DFT (r2SCAN) run on Al6WZr (P4/mmm) finished: unit cell volume = 127.9 Å³, number of atoms in the cell = 8
r²SCAN+rVV10 run on AsLa3Te3 (I4132) finished: volume of the unit cell = 2061 Å³, number of formula units Z = 8
PET-OMat-S (machine-learned potential) run on NbNiPZr (P21/m) finished: cell volume V = 125.1 Å³, number of atoms in the cell = 8
DFT-PBE run on Si6Ta2V (C222) finished: unit-cell volume = 254.9 Å³, number of atoms in the cell = 18
MACE-MPA-0 (machine-learned potential) run on MoRe3S4Te4 (R3m) finished: unit cell volume (hexagonal axes, Z = 3) = 793.7 Å³, volume per atom = 22.05 Å³
DFT (r2SCAN) run on CaO6V2 (C2/m) finished: unit-cell volume = 221.6 Å³, number of formula units Z = 2
DFT-PBEsol run on LaAgOTe (P3m1) finished: unit cell volume = 100.4 Å³, number of formula units Z = 1
vdW-DF2 run on Al2SSeTe (Cm) finished: cell volume V = 287.3 Å³, number of atoms in the cell = 10
DFT (LDA) run on AuCuPd4Sn2 (Amm2) finished: volume of the unit cell = 248.7 Å³, number of atoms in the cell = 16
SCAN run on Hf3N4 (Fd-3m) finished: unit cell volume (56 atoms) = 724.6 Å³
PET-OMat-S (machine-learned potential) run on InGa2PAs2 (Cm) finished: cell volume (Z = 2) = 294.9 Å³
DFT (r2SCAN) run on MoV6 (C2/m) finished: volume of the conventional unit cell = 190.0 Å³, number of atoms in the cell = 14